Computed values

| crystal | symmetry | functional | net spin moment [Bohr magnetons per atom] |
|---|---|---|---|
| monoclinic Pd3InAs3 | Cm | r2SCAN+rVV10 | 0.00 |
| cubic Rb2LiPuF6 | Fm-3m | r2SCAN | 0.50 |